First-principles data

Calculations on CsLaS2 [R-3m] (+1% biaxial strain in the (0001) plane) with PET-OMAD-S (machine-learned potential) (remark: without LO-TO splitting) yield a highest optical phonon frequency at Γ of 206 1/cm. Calculations on SnCSi2O8 [Pm] with MACE-MPA-0 (machine-learned potential) (remark: without LO-TO splitting) yield a highest optical phonon frequency at Γ of 1948 1/cm. Calculations on B2 MgAg [Pm-3m] (+4.5% biaxial strain in the (001) plane, other dimensions held) with PBE+D3(BJ) (remark: without LO-TO splitting) yield a highest optical phonon frequency at Γ of 183 1/cm. Calculations on ε-TiH$_2$ [I4/mmm] with PET-OMAD-S (machine-learned potential) (remark: without LO-TO splitting) yield a highest optical phonon frequency at Γ of 1338 1/cm.